First-principles data

Q: What does r2SCAN give for LiHfSbS₄ (Imma, no. 74)?
A: The energy of formation is -1.2 eV/atom.

Task: estimate the r2SCAN+rVV10 result for a random solid solution of V₀.₃₇₅Pb₀.₆₂₅O (P4/nmm, no. 129) (remark: The cell didn't keep the structure that is given, since its atoms moved up to 1.7 Å from their sites, so its values are those of a distorted form).
Answer: energy of formation -1.5 eV/atom

Q: What does r2SCAN+U give for LaCo₃O₆ (C2/m, no. 12)?
A: The energy of formation is -1.9 eV/atom.

Q: What does r2SCAN give for ScRu4Sn6 (I-42m)?
A: The energy of formation is -0.3 eV/atom.

Task: estimate the r2SCAN result for RbSrZnF₆ (Imma, no. 74).
Answer: energy of formation -3.0 eV/atom

Q: What does r2SCANh give for Cu₂HgSiTe₂Se₂ (Fmm2, no. 42)?
A: The energy of formation is -0.3 eV/atom.

Task: estimate the HSE06 result for In₇P₃As₄ (R3m, no. 160) (remark: doubtful: it includes the strain energy of another functional's geometry).
Answer: energy of formation -0.3 eV/atom

Q: What does LDA give for LaLu₂Cu (P4mm, no. 99)?
A: The energy of formation is 0.0 eV/atom.

Q: What does r2SCAN give for rubidium carnallite (RbMgCl₃·6H₂O)?
A: The energy of formation is -1.3 eV/atom.

Q: What does r2SCAN+rVV10 give for LaAg₂Sb₂ (Cmcm, no. 63)?
A: The energy of formation is -0.6 eV/atom.

Task: estimate the r2SCAN result for CaGa₂WTe₆ (P1̄, no. 2).
Answer: energy of formation -0.6 eV/atom

Q: What does r2SCAN give for NbZnGa₂ (I4̄m2, no. 119)?
A: The energy of formation is -0.3 eV/atom.